Calculations on Mg₂Pd₃ (space group C2/m, no. 12) with r²SCAN yield a ΔHf of -0.65 eV per atom.
With r²SCAN, we obtain for CaLaIr₂Al (space group Imm2, no. 44) an absorption cross section per particle volume (C_abs/V) for a small sphere immersed in water, 400 to 700 nm of 15 μm²/μm³ and an absorption cross section per particle volume (C_abs/V) for a small sphere immersed in water, 700 to 1350 nm of 5.6 μm²/μm³.
Calculations on holes in LaBiO3 (space group Pnma) with HSE06+SOC yield a (PF/τ)_max (300 K) of 4.8 ×10¹⁰ W/(m K² s), a (PF/τ)_max (600 K) of 13 ×10¹⁰ W/(m K² s) and a (PF/τ)_max (900 K) of 21 ×10¹⁰ W/(m K² s).
With r2SCAN+U, we obtain for Cs3Fe2F9 (space group P63/mmc) (at 300 K) a cubic anharmonic force as a percentage of the harmonic force at classical thermal displacements of 23, a percentage contribution of four-phonon processes to the scattering of heat-carrying phonons of 17 and a percent of lattice heat conduction due to interband phonon tunneling of 22.